First-principles data

Boltzmann equation in PET-MAD, on a structure that the potential relaxed and DFT didn't, with Ta's mass set to 121.8 gives LaTiTaO6 (P6322) (temperature: 300, mass of: Ta, mass: 121.8) an average lattice thermal conductivity at 300 K from the Boltzmann transport equation (machine-learned potential, mass of one element changed) of 2.71 W/(m K), a κ_L along the highest-κ_L direction with one element's mass modified (BTE, MLIP, 300 K) of 2.85 W/(m K), a smallest eigenvalue of κ_lat (MLIP, phonon BTE, T = 300 K, one element's mass altered) of 2.44 W/(m K), a MLIP-BTE phonon thermal conductivity anisotropy factor (highest/lowest direction) at 300 K with one element's atomic mass modified of 1.17, a mean lattice thermal conductivity κ_l at 300 K from Boltzmann transport using an ML potential, with all elements monoisotopic and one assigned a different mass of 2.74 W/(m K) and a phonon ⟨Γ/ω⟩ at 300 K (MLIP, BTE, modified mass for one element) of 4.67 %.